Simulation summary

Ca2TiPt4Si3 in P-4m2
functional: r²SCAN
unscreened plasma energy of free electrons: 3.00 eV
least unscreened plasma energy over polarisations: 2.41 eV
lowest plasmon: 16.67 eV
sunlight absorbed by an opaque piece: 47 %
daylight through a 10 nm film: 29 %
width of hyperbolic range: 0.00 eV

PtTe2 in P-3m1
functional: r2SCAN+D4
bulk modulus: 54 GPa

AgZn2BO4 in I-42m
functional: HSE
complexity factor of the holes in HSE06: 3.4
hole mass in HSE06, in the lightest direction: 1.06 mₑ
hole mass in HSE06, in the heaviest direction: 5.90 mₑ
least vertical distance from the holes' band to the next, near its edge, in HSE06: 1.13 eV
assured complexity factor of the holes in HSE06: 3.4
assured density-of-states mass of the holes in HSE06: 3.27 mₑ

orthorhombic InLaO3, V_In (q = 0), μ_In at the In-rich limit
functional: r²SCAN
unrelaxed formation energy: 10.12 eV
change of net moment: 1 μB

intermetallic La5YMg2 in I4/mmm
functional: r²SCAN
states at the Fermi level per eV per atom of its element (La 5d): 1.40
states at the Fermi level per eV per atom of its element (La 4f): 0.13
states at the Fermi level per eV per atom of its element (Y 4d): 0.83

AgMg (110)/V2C (111)
functional: r2SCAN+rVV10
work of separation: 2.38 J/m²
work of adhesion (at most twice the metal's surface energy): 2.18 J/m²
contact angle: 0 degrees
spacing: 1.63 Å

In2AlGa2P4As in Cm
functional: GGA-PBEsol
Vickers hardness (empirical estimate): 6.083 GPa
longitudinal speed of sound in a polycrystal: 5.412 km/s
transverse speed of sound in a polycrystal: 3.037 km/s
elastic Debye temperature: 355.8 K

Te2O5 (001) with a ZrB2 (0001) overlayer
functional: r2SCAN+rVV10
remark: this method failed a lab check: work of separation
work of separation: 3.79 J/m²